First-principles data

- PrNiON [Pmmm]: PBEsol (remark: another spin order may be lower) total magnetic moment 1.35 μB/formula unit
- tetragonal ScMn<sub>2</sub>Al intermetallic [P4mm]: r2SCAN total magnetic moment 0.00 μB/formula unit
- TmAg2Zn [Fm-3m]: r2SCAN (remark: 4f moments left out) total magnetic moment 0.00 μB/formula unit
- tetragonal NbZnAl<sub>2</sub> intermetallic [P4/mmm]: r2SCAN total magnetic moment 0.00 μB/formula unit